Compound, Space group, Method, Remark, Excess enthalpy over a mechanical mixture of P4/mmm Y₂RuNi and P4/mmm Y₂FeNi [meV per atom]
tetragonal Y₄FeRuNi₂, I4/mmm, optB88-vdW, doubtful: it includes the strain energy of another functional's geometry, -13.47